{"formula": "RbAuUSe2S", "sg": "C2/m, monoclinic", "xc": "r2SCAN+rVV10", "E above hull [meV atom⁻¹]": 6, "atomization energy per atom [eV atom⁻¹]": 4.46, "crystallographic density Dx [g/cm^3]": 7.19, "ΔEf with SOC [eV atom⁻¹]": -1.270}